Simulation summary

crystal & space group & functional & bulk modulus K at the HSE06 level [GPa] & shear modulus (HSE06) [GPa] & Young's modulus E from the HSE06 hybrid functional [GPa] \\
\hline
MoO(PO4) & Cc & HSE & 55 & 40 & 96 \\